Calculated properties

* cubic perovskite SrCsCl3, hole transport: HSE06+SOC thermopower at 900 K for a doping level of 1e+18 cm⁻³ 845 μV/K, thermopower at 900 K for a doping level of 1e+19 cm⁻³ 647 μV/K, thermopower at 900 K for a doping level of 1e+20 cm⁻³ 448 μV/K, thermopower at 900 K for a doping level of 1e+21 cm⁻³ 251 μV/K
* Cu2SmLiP2 (#164), CB electrons: DFT-HSE06 thermopower at 900 K for a doping level of 1e+18 cm⁻³ -14 μV/K, thermopower at 900 K for a doping level of 1e+19 cm⁻³ -15 μV/K, thermopower at 900 K for a doping level of 1e+20 cm⁻³ -20 μV/K, thermopower at 900 K for a doping level of 1e+21 cm⁻³ -39 μV/K
* AlYTeO6 (#163), hole transport: r²SCAN+SOC thermopower at 900 K for a doping level of 1e+18 cm⁻³ 896 μV/K, thermopower at 900 K for a doping level of 1e+19 cm⁻³ 698 μV/K, thermopower at 900 K for a doping level of 1e+20 cm⁻³ 500 μV/K, thermopower at 900 K for a doping level of 1e+21 cm⁻³ 303 μV/K
* RbZnH2Se2O6Br (#13), CB electrons: HSE06+SOC thermopower at 900 K for a doping level of 1e+18 cm⁻³ -686 μV/K, thermopower at 900 K for a doping level of 1e+19 cm⁻³ -488 μV/K, thermopower at 900 K for a doping level of 1e+20 cm⁻³ -295 μV/K, thermopower at 900 K for a doping level of 1e+21 cm⁻³ -131 μV/K
* C6H4AgN5 (#2), CB electrons: HSE06+SOC (remark: The electrons are so heavy that they may hop rather than move in bands, which the calculation assumes) thermopower at 900 K for a doping level of 1e+18 cm⁻³ -768 μV/K, thermopower at 900 K for a doping level of 1e+19 cm⁻³ -570 μV/K, thermopower at 900 K for a doping level of 1e+20 cm⁻³ -371 μV/K, thermopower at 900 K for a doping level of 1e+21 cm⁻³ -168 μV/K
* Na2B2O4(OH)4·6H2O (#2), CB electrons: HSE06+SOC thermopower at 900 K for a doping level of 1e+18 cm⁻³ -720 μV/K, thermopower at 900 K for a doping level of 1e+19 cm⁻³ -522 μV/K, thermopower at 900 K for a doping level of 1e+20 cm⁻³ -324 μV/K, thermopower at 900 K for a doping level of 1e+21 cm⁻³ -132 μV/K
* LaScGeO5 (C2/c), electrons: r²SCAN+SOC thermopower at 900 K for a doping level of 1e+18 cm⁻³ -566 μV/K, thermopower at 900 K for a doping level of 1e+19 cm⁻³ -369 μV/K, thermopower at 900 K for a doping level of 1e+20 cm⁻³ -183 μV/K, thermopower at 900 K for a doping level of 1e+21 cm⁻³ -49 μV/K
* Sr2Sb2O2Se3 (C2/m), electrons: HSE06+SOC thermopower at 900 K for a doping level of 1e+18 cm⁻³ -643 μV/K, thermopower at 900 K for a doping level of 1e+19 cm⁻³ -453 μV/K, thermopower at 900 K for a doping level of 1e+20 cm⁻³ -262 μV/K, thermopower at 900 K for a doping level of 1e+21 cm⁻³ -103 μV/K
* ordered HfSe1.5S0.5 (#164), CB electrons: HSE06+SOC thermopower at 900 K for a doping level of 1e+18 cm⁻³ -646 μV/K, thermopower at 900 K for a doping level of 1e+19 cm⁻³ -511 μV/K, thermopower at 900 K for a doping level of 1e+20 cm⁻³ -319 μV/K, thermopower at 900 K for a doping level of 1e+21 cm⁻³ -155 μV/K
* YNbN2 (P63/mmc), electrons: r²SCAN+SOC (remark: The undoped crystal's own electrons and holes change the coefficient by 10 μV/K or more up to 10¹⁹ per cm³ at 300 K, up to 10¹⁹ at 600 K and up to 10²⁰ at 900 K, and the second set's often at heavier doping and lower temperature too. Those values, of which some even have their sign reversed, hang on the gap, and on giving electrons and holes the same relaxation time. r2SCAN usually makes a gap too narrow. HSE06 gives these bands a gap of 0.35 eV) thermopower at 900 K for a doping level of 1e+19 cm⁻³ -43 μV/K, thermopower at 900 K for a doping level of 1e+20 cm⁻³ -188 μV/K, thermopower at 900 K for a doping level of 1e+21 cm⁻³ -110 μV/K
* InCuY2S4 (#63), CB electrons: r²SCAN+SOC (remark: The undoped crystal's own electrons and holes change the coefficient by 10 μV/K or more up to 10¹⁸ per cm³ at 900 K, and the second set's often at heavier doping and lower temperature too. Those values hang on the gap, and on giving electrons and holes the same relaxation time. r2SCAN usually makes a gap too narrow. HSE06 gives these bands a gap of 1.35 eV) thermopower at 900 K for a doping level of 1e+18 cm⁻³ -440 μV/K, thermopower at 900 K for a doping level of 1e+19 cm⁻³ -443 μV/K, thermopower at 900 K for a doping level of 1e+20 cm⁻³ -252 μV/K, thermopower at 900 K for a doping level of 1e+21 cm⁻³ -76 μV/K
* C18H12N6O4Zn (#5), hole transport: r²SCAN+SOC (remark: The holes are so heavy that they may hop rather than move in bands, which the calculation assumes) thermopower at 900 K for a doping level of 1e+18 cm⁻³ 832 μV/K, thermopower at 900 K for a doping level of 1e+19 cm⁻³ 634 μV/K, thermopower at 900 K for a doping level of 1e+20 cm⁻³ 436 μV/K, thermopower at 900 K for a doping level of 1e+21 cm⁻³ 241 μV/K